1. Ba2AlUO6 [Fm-3m]: DFT-r2SCAN M_tot 0.00 μB per formula unit